r2SCAN+rVV10 run on tantalum molybdenum telluride Ta2MoTe6 (C2/m, no. 12) finished: 5p-projected electron count per Te site in the occupied bands = 4.2, Te 5p-band center vs. EF (occupied states) = -3.11 eV
r2SCAN+rVV10 run on potassium copper chromium sulfide K2CuCrS4 (Fddd, no. 70) finished: local magnetic moment on Cu = -0.09 Bohr magnetons, local magnetic moment on Cr = 1.19 Bohr magnetons, local magnetic moment on S = -0.05 Bohr magnetons